Calculated properties

Calculations on L12 TiAl3 (+1.5% biaxial strain in the (001) plane, other dimensions held) with r²SCAN yield a reflectance R at λ = 589 nm of 50.59 %, an index of refraction at 589 nm of 3.424, an absorption index k at 589 nm of 2.854, an index of refraction at 193 nm of 0.866 and an absorption index k at 193 nm of 3.217.
With HSE06+BSE, we obtain for cubic Be6CdHgSe8 (F-43m) a reflectance R at λ = 589 nm of 21.91 % and an index of refraction at 589 nm of 2.760.
Calculations on MoRu4Cu (I422) with PBEsol yield a reflectance R at λ = 589 nm of 65.59 %, an index of refraction at 589 nm of 4.508, an absorption index k at 589 nm of 4.698, an index of refraction at 193 nm of 0.920 and an absorption index k at 193 nm of 2.594.
With r2SCAN-L, we obtain for rhombohedral HfPd4Sn3 (R-3m) a reflectance R at λ = 589 nm of 55.39 %, an index of refraction at 589 nm of 3.611, an absorption index k at 589 nm of 3.334, an index of refraction at 193 nm of 1.201 and an absorption index k at 193 nm of 2.233.
Calculations on orthorhombic Ta3W2Mo3 (Pmmm) (+1% biaxial strain in the (001) plane) with r²SCAN yield a reflectance R at λ = 589 nm of 54.91 %, an index of refraction at 589 nm of 3.235, an absorption index k at 589 nm of 3.281, an index of refraction at 193 nm of 1.263 and an absorption index k at 193 nm of 3.295.
With MS-PBEl, we obtain for tetragonal Ta2Cu3 (P4/nmm) a reflectance R at λ = 589 nm of 53.39 %, an index of refraction at 589 nm of 2.358, an absorption index k at 589 nm of 2.993, an index of refraction at 193 nm of 1.423 and an absorption index k at 193 nm of 2.274.
With optB86b-vdW, we obtain for orthorhombic NiGe (Pnma) a reflectance R at λ = 589 nm of 56.99 %, an index of refraction at 589 nm of 3.228, an absorption index k at 589 nm of 3.485, an index of refraction at 193 nm of 1.095 and an absorption index k at 193 nm of 2.436.
Calculations on tetragonal Mg4TaAg5 (P4/mmm) with TM (remark: doubtful: it relaxed to a cell whose proportions differ from the given one's by over 8%) yield a reflectance R at λ = 589 nm of 70.61 %, an index of refraction at 589 nm of 2.255, an absorption index k at 589 nm of 4.482, an index of refraction at 193 nm of 0.876 and an absorption index k at 193 nm of 1.460.
Calculations on tetragonal Sc2Au (I4/mmm) with r²SCAN yield a reflectance R at λ = 589 nm of 52.16 %, an index of refraction at 589 nm of 1.746, an index of refraction at 193 nm of 1.735 and an absorption index k at 193 nm of 2.331.
Calculations on orthorhombic AgAuBi8 (C222) with PBEsol (remark: doubtful) yield a reflectance R at λ = 589 nm of 67.60 % and an absorption index k at 589 nm of 4.481.
With PBEsol, we obtain for orthorhombic Nb6Cr2Sn (Imm2) (-1.5% biaxial strain in the (001) plane) a reflectance R at λ = 589 nm of 61.94 %, an index of refraction at 589 nm of 3.398, an absorption index k at 589 nm of 4.046, an index of refraction at 193 nm of 1.091 and an absorption index k at 193 nm of 2.719.
With r²SCAN, we obtain for 1T-PdSe2 (P-3m1) (-1% uniaxial strain along [1-100]) a reflectance R at λ = 589 nm of 63.67 %, an index of refraction at 589 nm of 3.284, an absorption index k at 589 nm of 4.219, an index of refraction at 193 nm of 1.424 and an absorption index k at 193 nm of 0.673.